{"formula": "La2CoAgC", "sg": "P4/mmm, no. 123", "xc": "r²SCAN", "elastic constant (C11) [GPa]": 161, "elastic constant (C12) [GPa]": 44.5, "elastic constant (C13) [GPa]": 31.3, "elastic constant (C33) [GPa]": 233, "elastic constant (C44) [GPa]": 24.0, "elastic constant (C66) [GPa]": 24.4}